First-principles data

PBEsol with the coupling to phonons predicts that C15 LaRh₂ [Fd-3m] has an electronic specific heat coefficient γ of 3.95 mJ/(mol K²). Experimentally, LaRh2 (Fd-3m) has a Sommerfeld coefficient of 6.39 mJ/(mol K²).